Calculated properties

At the r²SCAN level, BaCa3Cu (space group Pm-3m) (remark: metallic, and in good metals electrons carry most of the heat) shows a K/G of 1.50, a longitudinal speed of sound of 3.76 km/s, a speed of sound (transverse waves) of 2.23 km/s, an average sound velocity of 2.47 km/s, a Θ_D of 215 K and a minimum lattice thermal conductivity of 0.39 W/(m K).